Simulation summary

formula, symmetry, functional, remark, net moment per formula unit [μB]
perovskite KNiF₃, -, LDA+U, not the ground state, 2.0
W₁₃Mo₁₂Se₂₄S₂₆, "P6̄, No. 174", HSE06+D3, -, 0.00
Ca₂TiGeO₆, "P2₁/c, No. 14", r²SCAN, -, 0.00
potassium nickel manganese oxide K₃NiMn₂O₆, "C2/m, No. 12", r²SCAN+U+rVV10, -, 0.00